Calculated properties

| Crystal | Symmetry | Case | Theory | Result |
|---|---|---|---|---|
| Mg3GeN | Pm-3m | - | DFT (r2SCAN) | average DOS within approximately ±0.2 eV of the Fermi level 0.546 states/eV per atom |
| WMoPtNi | Pmmm, #47 | - | DFT (LDA) | E_form -0.14 eV/atom |
| CsPbCo2Cl8 | R-3, #148 | - | hybrid DFT (HSE06) | maximum absolute local magnetic moment on Co (atomic-sphere integration) 2.63 μ_B; maximum absolute local magnetic moment on Pb (atomic-sphere integration) 0.14 μ_B; maximum absolute local magnetic moment on Cl (atomic-sphere integration) 0.13 μ_B |
| CBrN | Pmmn | at 4 GPa | rVV10 | minimum optical phonon frequency ω_min at the Γ point (imaginary modes negative) 82.60 cm⁻¹ |